Simulation summary

HSE06 + spin-orbit coupling run on Zn0.375Mg0.625S0.6875Se0.3125–ZnSe0.8125Te0.1875 heterointerface, strained to GaAs (110) finished: electron barrier from the first layer into the second = -0.188 eV, hole barrier from the first layer into the second = -1.238 eV, calculated first layer's gap = 3.446 eV, calculated second layer's gap = 2.020 eV
HSE06 + spin-orbit coupling run on Zn0.3125Cd0.5Mg0.1875S–ZnSe0.875Te0.125 heterointerface, strained to ZnSe0.9375Te0.0625 (001) finished: electron barrier from the first layer into the second = 0.342 eV, hole barrier from the first layer into the second = -1.047 eV, calculated first layer's gap = 2.777 eV, calculated second layer's gap = 2.073 eV